Calculated properties

Ba3NpTi2O9 [P-3m1]; r2SCAN; valence-band separation Ev1 − Ev2 within the VBM spin channel: 0.00 eV
NiC4O4·4H2O [C2/c, #15]; r2SCAN+U+rVV10; valence-band separation Ev1 − Ev2 within the VBM spin channel: 0.01 eV
CoMn(PO4)2 [P2_1/m, #11]; r2SCAN+U; valence-band separation Ev1 − Ev2 within the VBM spin channel: 0.02 eV
YCoF5 [C2/c]; r2SCAN+U; valence-band separation Ev1 − Ev2 within the VBM spin channel: 0.19 eV
Bi2NiInO6 [Pc, #7]; r2SCAN+U; valence-band separation Ev1 − Ev2 within the VBM spin channel: 0.18 eV
KNaV4O9·2H2O [C2/c, #15]; r2SCAN+U; valence-band separation Ev1 − Ev2 within the VBM spin channel: 0.01 eV
LuFe2O4 [Pm, #6]; r2SCAN+U; valence-band separation Ev1 − Ev2 within the VBM spin channel: 0.09 eV